formula & symmetry & case & theory & result \\
\hline
Sr3Cu2O7 & I4/mmm & - & r²SCAN & μ_0M_s 0.021 T; spin polarization of the density of states at the Fermi level -37 % \\
rhombohedral Cs$_2$NaBiCl$_6$ & R-3, No. 148 & - & r2SCAN shifted to the HSE06 gap + SOC & direct-transition absorption onset at α = 1 × 10⁴ cm⁻¹ 4.01 eV; calculated excess of the optical onset over the energy gap 0.30 eV; direct-transition absorption onset at α = 10 × 10⁴ cm⁻¹ 4.01 eV; optical absorption coefficient for vertical transitions at a wavelength of 589 nm 0.00 per μm; ideal PCE at 0.5 μm absorber thickness (direct transitions only) 0.0 % \\
rhombohedral Mg$_7$S$_2$Se$_3$Te$_2$ & R3m, No. 160 & +1% (0001) biaxial strain & GGA-PBEsol & elastic strain energy 1.320 meV per atom; average of the two in-plane principal stresses (tension taken as positive) 0.778 GPa \\
orthorhombic Co$_2$(AsO$_4$)(OH) & Pnnm, No. 58 & - & r2SCAN+U & shortest H–O bond length 0.97 angstrom; shortest As–O bond length 1.69 angstrom; shortest Co–O bond length 2.00 angstrom \\